KAgMnCl4 (P21/m) | HSE | computed minimum vertical gap between the valence and conduction bands 4.46 eV
quaternary Heusler MnCoNiSn | r²SCAN | reflectance at 450 nm 40 % | reflectance at 550 nm 50 % | reflectance at 633 nm 53 % | reflectance at 650 nm 52 %